Calculated properties

Compound & Symmetry & Theory & Alloy formation energy referenced to the Im$\bar{3}$m phases of molybdenum and vanadium [meV per atom] \\
\hline
MoV & Pm$\bar{3}$m, cubic & RPA@r2SCAN & -90.33 \\